Computed values

r2SCAN meta-GGA run on Na₂Cr₂O₇ (sodium dichromate(VI)) (P1̄, triclinic) finished: mean on site force constant (Na) = 38 N/m, mean on site force constant (Cr) = 995 N/m, mean on site force constant (O) = 283 N/m
r2SCAN meta-GGA run on Sr₂CoRu₃Si₄ (P4̄m2, tetragonal) finished: mean Bader charge (Sr) = 1.39 e, mean Bader charge (Co) = -0.37 e, mean Bader charge (Ru) = -1.10 e, mean Bader charge (Si) = 0.22 e